DFT results

| crystal | symmetry | method | result | experiment |
|---|---|---|---|---|
| PaOI | R3̄m | r2SCAN+rVV10 | energy above hull 16 meV/atom; cohesive energy 6.16 eV/atom; density 8.41 g/cm³; formation energy with spin-orbit coupling -2.426 eV/atom | - |
| NiSO₄ | P2₁/m | r2SCAN+U+rVV10 | energy above hull 122 meV/atom; density 3.75 g/cm³ | NiSO4 (orthorhombic, Cmcm): density = 4.01 g/cm³ (298 K) |
| Cs₂RbHg₂Br₇ | I4/mmm | r2SCAN+rVV10 | energy above hull 22 meV/atom; cohesive energy 2.49 eV/atom; density 5.01 g/cm³; formation energy with spin-orbit coupling -1.295 eV/atom | - |
| NaTl₂SnCl₅ | Cmc2₁ | r2SCAN+rVV10 | energy above hull 76 meV/atom; cohesive energy 3.12 eV/atom; density 4.68 g/cm³; formation energy with spin-orbit coupling -1.315 eV/atom | - |
| Ba₅GeBi₂ | Pnma | r2SCAN+rVV10 | energy above hull 0.0 meV/atom; cohesive energy 3.56 eV/atom; density 5.84 g/cm³; formation energy with spin-orbit coupling -1.012 eV/atom | - |
| RbLiP₂O₆ | Fdd2 | r²SCAN | energy above hull 0.0 meV/atom; cohesive energy 5.07 eV/atom; density 2.89 g/cm³ | - |
| KAgCeCl₆ | P3̄1c | r2SCAN+rVV10 | energy above hull 28 meV/atom; cohesive energy 3.75 eV/atom; density 3.05 g/cm³ | - |
| CrSn2F11 | Iba2 | r2SCAN+U | energy above hull 89 meV/atom; density 5.02 g/cm³; formation energy with spin-orbit coupling -2.662 eV/atom | - |
| LiCeBrCl₄ | C2/m | r2SCAN+rVV10 | energy above hull 92 meV/atom; cohesive energy 3.91 eV/atom; density 3.28 g/cm³ | - |
| Sr2Cu2PuS5 | C2/m | r²SCAN | energy above hull 0.0 meV/atom; cohesive energy 4.60 eV/atom; density 5.41 g/cm³; formation energy with spin-orbit coupling -1.667 eV/atom | - |
| Li2GeV2SiO10 | Pm | r²SCAN | energy above hull 51 meV/atom; cohesive energy 5.53 eV/atom; density 3.36 g/cm³ | - |
| NaSrNpBr₆ | P3̄1c | r2SCAN+rVV10 | energy above hull 58 meV/atom; cohesive energy 3.89 eV/atom; density 4.45 g/cm³; formation energy with spin-orbit coupling -1.988 eV/atom | - |